Computed values

NbTe<sub>2</sub> on a SiGe(110) substrate; DFT (r2SCAN); interface energy 0.98 J/m2
ScTiSbO<sub>6</sub> in P-31c, #163, at 300 K; DFT (r2SCAN); lattice thermal conductivity κ<sub>L</sub> of an individual 100 nm crystallite along the a axis 5.0 W/(m·K); phonon thermal conductivity in the b direction inside one 100 nm grain 5.0 W/(m·K); c-axis lattice thermal conductivity of a single 100 nm grain 4.3 W/(m·K)
YbNi<sub>4</sub>Cd in F-43m, #216; OFR2; average volume per atom 13 Å³ per atom
ordered Mg<sub>0.5</sub>Zn<sub>0.5</sub>HfPt<sub>2</sub> in R-3m, #166, +1.2% uniaxial strain along [0001]; DFT (r2SCAN); average volume per atom 17 Å³ per atom
CaBi2O6 in P-31m, +0.5% biaxial strain in the (0001) plane; DFT (r2SCAN); strain energy per atom 0.548 meV atom⁻¹; direction-averaged in-plane stress σ<sub>ip</sub> (positive for tension) 1.189 GPa
HfSnS<sub>3</sub>Se in P-1, #2, N<sub>S</sub> (site 1 of 3), 1 in 12; HSE06+D3(BJ); calculated widest band gap in the vicinity of the Fermi level 0.865 eV; calculated gap between the highest occupied and lowest unoccupied levels 0.865 eV; net spin magnetization integrated over the cell 1 Bohr magnetons; highest spin moment of any atom 0.787 Bohr magnetons
Fe<sub>4</sub>Ni<sub>15</sub>Cu in P4/mmm, #123; DFT (r2SCAN); N_3d(E<sub>F</sub>) of Fe in states/(eV·Fe atom) 0.28; N_3d(E<sub>F</sub>) of Ni in states/(eV·Ni atom) 0.59; N_3d(E<sub>F</sub>) of Cu in states/(eV·Cu atom) 0.32
HfAsS in Immm, #71; DFT (r2SCAN); electron-phonon coupling strength 0.31; share of the total EPC constant due to the three lowest-frequency phonon branches 24 %; SC transition temperature (Tc) 0.00 K; anisotropic superconducting transition temperature 0.00 K; renormalized Sommerfeld coefficient γ<sub>0</sub>(1 + λ<sub>ep</sub>) 1.5 mJ/(K² mol of formula units); DOS at E<sub>F</sub> summed over both spin channels 0.16 per eV per atom
LiFe2F6 in P42nm; r2SCAN + SOC; MAE/V 0.48 MJ/m³; magnetic anisotropy ΔE 0.15 meV per magnetic atom
NdAu2Si2 in I4/mmm; DFT (r2SCAN); enthalpy of formation -0.7 eV per atom
SrAg<sub>35</sub> in P-6m2, #187; DFT (r2SCAN); density 10.00 g/cm^3; ΔE vs. competing phases 42 meV atom⁻¹; cohesive energy 2.83 eV per atom; D(E<sub>F</sub>) 0.27 per eV per atom
Ca<sub>3</sub>Au<sub>8</sub>Sb in R3m, #160; DFT (r2SCAN); DOS at the Fermi level (SOC included) 0.37 per eV per atom